Computed values

compound; symmetry; theory; remark; mixing enthalpy with respect to Fm3̄m ScSe and Fm3̄m ScN [meV/atom]
Sc₄SeN₃; Pm3̄m; PBEsol; doubtful: the cell and its end members may not have kept one structure; 431.2